* Si(CN2)2 (Pn-3m): r²SCAN + SOC valence-band split-off energy 0.010 eV, spin-orbit-induced spin splitting in the valence band 0.00 meV, linear spin-splitting coefficient for holes 0.00 eV Å, CB spin splitting 0.00 meV, spin-splitting parameter α of the conduction band 0.00 eV Å
* AcSF (P4/nmm): r²SCAN + SOC valence-band split-off energy 0.33 eV, spin-orbit-induced spin splitting in the valence band 0.00 meV, linear spin-splitting coefficient for holes 0.00 eV Å, CB spin splitting 0.00 meV, spin-splitting parameter α of the conduction band 0.00 eV Å